- intermetallic Ti3TaNb2Ru6 in P-3m1, No. 164: SevenNet-l3i5 (machine-learned potential) unit cell volume 185.4 Å³, number of atoms in the cell 12